Computed values

Crystal & Space group & Case & Theory & Result \\
\hline
Cs5TlPb8 & R-3m & - & r2SCAN meta-GGA & E_hull 14 meV/atom; E_coh 2.32 eV/atom; density ρ 6.67 g/cm³; formation energy with SOC -0.362 eV/atom \\
Fe2BaS3 & Pm, No. 6 & - & r2SCAN meta-GGA & electron effective mass at 11° from the normal to the bc plane 15 m_e; m_e* (11° from [001]) 24 m_e; electron effective mass along [010] 28 m_e \\
InMg2NaSe4(1 0 0) surface & I-42m, No. 121 & 15.6 Å film & DFT (PBEsol) & E_vac − E_CBM 4.34 eV \\
NiAl3 & Pnma & (110) surface, ending in NiAl over 2 Al & r2SCAN meta-GGA & surface formation energy 1.40 J/m^2 \\